At the DFT (r2SCAN) level, trigonal Rb3YTa2O8 (space group P-3m1, No. 164) shows a cohesive energy with SOC of 6.05 eV atom⁻¹. According to r²SCAN+rVV10, triclinic C13H17Cl2N5O2Pt (space group P-1, No. 2) has a cohesive energy with SOC of 4.65 eV atom⁻¹. At the DFT (r2SCAN) level, orthorhombic ZrW2O8 (space group Pmn2_1, No. 31) shows a cohesive energy with SOC of 6.60 eV atom⁻¹. At the r²SCAN+rVV10 level, tetragonal Na2LiTaS4 (space group P-42m, No. 111) shows a cohesive energy with SOC of 4.25 eV atom⁻¹.